Simulation summary

C13H7Cl2F4Hg2NO2 (space group P21, #4) | r2SCAN+rVV10 | mean Bader charge on nitrogen atoms 0.37 e | mean Bader charge on hydrogen atoms 0.07 e | mean Bader charge on mercury atoms 0.75 e | mean Bader charge on carbon atoms 0.18 e | mean Bader charge on oxygen atoms -0.49 e | mean Bader charge on chlorine atoms -0.51 e
BaIn6Ir (space group P4/mmm, #123) | r2SCAN meta-GGA (remark: metallic, and in good metals electrons carry most of the heat) | bulk-to-shear modulus ratio 2.10 | speed of sound (longitudinal) 3.51 km s⁻¹ | sound velocity vT (shear mode) 1.89 km s⁻¹ | mean acoustic wave velocity 2.11 km s⁻¹ | Debye temperature (ΘD) 212 K | κL,min 0.46 W m-1 K-1
Sb2Te3 (space group C2/m, #12) | r2SCAN+D4 | E_form -0.09 eV atom⁻¹ [experiment: Sb2Te3 (trigonal, R-3m): formation enthalpy = -57 kJ/mol, or -0.118 eV/atom]
2D heterostructure Mo0.25W0.75Se2/ZrSSe | r2SCAN+rVV10 | E_bind 15.7 meV/Å² | separation between the two sheets 3.48 Å | interfacial dipole -0.106 eV
F6PdTl2 (space group P-3m1, #164) | DFT-LDA | orientationally averaged effective hole mass (harmonic average) 1.330 m_0 | Hill-averaged shear modulus GH 17.94 GPa | Young's modulus E in the Hill approximation 47.60 GPa | single-crystal elastic constant C11 77.22 GPa | single-crystal elastic constant C12 40.03 GPa
CoFe6Ni (space group Cmmm, #65), [010]–[100] shear strain: +2.25% | GGA-PBEsol | computed VBM–CBM gap 0.00 eV
stannite-type Cu2GeS4Zn, uniaxially strained by +0.8% along [001] | HSE06 hybrid DFT | computed minimum direct band gap 1.705 eV | energy relative to the unstrained structure 0.230 meV atom⁻¹ | uniaxial stress σ (positive in tension) 0.493 GPa [experiment: unstrained Cu2GeS4Zn (stannite, I-42m): band gap = 2.25 eV (300 K, direct)]
Al2Sb2Sr (space group R-3m, #166), conduction electrons | HSE06 with spin–orbit coupling | maximum PF/τ at 300 K 15 ×10¹⁰ W/(m K² s) | maximum PF/τ at 600 K 40 ×10¹⁰ W/(m K² s) | maximum PF/τ at 900 K 67 ×10¹⁰ W/(m K² s)
CaIn2NiO5 (space group Pnma, #62) | r2SCAN+U | volume 12.0 Å³ per atom
KO2Sb (space group C2/c, #15) | AFQMC on cohesion (with the RPA's size correction) | cohesive energy from auxiliary-field quantum Monte Carlo 3.939 eV atom⁻¹ | relative correlation contribution to the cohesive energy 52 %
As4CdSn2Zn (space group I-4, #82), H in an interstitial position (H_i) | r2SCAN+rVV10, against HSE06's band edges | ΔE_form(H_i, q = +1) at the VBM 1.07 eV
2H-MoS2, vacancy–Cl defect pair (VMo–ClS) | HSE06 hybrid DFT (remark: Cl_S–v_Mo(-3) may not be converged; v_Mo(-3) may not be converged) | binding energy Eb (energy cost of separating the pair) for (Cl_S–V_Mo)′′′ from Cl_S^{×} + V_Mo′′′ 2.14 eV
tetragonal zircon BiO4V (space group I41/amd, #141) | HSE06 hybrid DFT | computed VBM–CBM gap 3.74 eV
Al3CoNb3Si2 (space group P-62m, #189) | r2SCAN meta-GGA | real part of the dielectric function at 633 nm -5.8 | absorptive part ε2 of the complex permittivity for 633 nm light 33
CrTa11 (space group Cmmm, #65), +1.6% equibiaxial strain in (001) | MACE-MPA-0 (machine-learned potential) | energy relative to the unstrained structure 5.851 meV atom⁻¹ | mean in-plane normal stress in the tension-positive convention 3.166 GPa
Cl4HgPbTl2 (space group C2/m, #12) | r2SCAN+rVV10 shifted to the HSE06 gap | zero-frequency electronic refractive index 2.29 | optical dielectric constant 5.22 | refractive index at 589 nm 2.43 | optical birefringence (λ → ∞) 0.164 | birefringence Δn at 589 nm 0.224 | E_onset (direct absorption, α = 1/μm) 3.09 eV
CCdMnSc2 (space group P4/mmm, #123) | PBEsol+SOC | density of states N(E) averaged over approximately EF ± 0.4 eV 0.640 states/eV per atom | maximum spin magnetic moment on a single atom 2.586 μ_B | magnitude of the largest atomic orbital magnetic moment 0.022 μ_B
BaZn(CO3)F2 (space group P63/m), Ba vacancy | r2SCAN with HSE06 band edges | ε(-/2-) − Ev 1.70 eV | Ec − ε(-/2-) 5.45 eV
CdO2S12Si4Sr4Zn (space group P-4, #81) | GGA-PBEsol | bulk modulus B0 46 GPa
La3MgAlSe7 (space group P63), at 600 K | r2SCAN+rVV10 | lattice contribution to the thermal conductivity along a within one grain of size 100 nm 0.60 W m-1 K-1 | κL along b in a single 100 nm grain 0.60 W m-1 K-1 | grain-interior phonon thermal conductivity parallel to c at 100 nm grain size 0.90 W m-1 K-1
GaSc2Ti (space group P4/mmm, #123) | HSE06 hybrid DFT | Debye characteristic temperature from elastic data 417.8 K
xenotime-type AsO4Sc | a calculation of effective masses (r2SCAN on HSE06's structure, without spin-orbit coupling) | VB1–VB2 splitting at the VBM 0.41 eV
tetragonal Ti5Si4(001) on tetragonal AlGaAs2(100) [zincblende (110)] | r2SCAN+rVV10 (remark: this method failed a lab check: work of separation) | ideal work of separation 1.73 J/m^2
ordered Sn0.25Ge0.625Si0.125 (space group P3m1, #156) | optPBE-vdW | lowest Γ-point phonon frequency excluding acoustic modes (imaginary reported as negative) 42.47 1/cm